r²SCAN run on Tl4UO2(CO3)3 in C2/c finished: cell volume = 1269 Å³, number of atoms in the cell = 76
r²SCAN run on LiCdBi in No. 216 finished: cell volume V = 316.2 Å³, number of atoms in the cell = 12
SevenNet-l3i5 (machine-learned potential) run on TaAs in Pnma (remark: doubtful: it relaxed to a cell whose proportions differ from the given one's by over 8%) finished: cell volume (8 atoms) = 141.7 Å³
LDA run on Cu2BrI in P3m1 finished: volume of the conventional unit cell = 95.30 Å³, number of formula units Z = 1, volume per atom = 23.83 Å³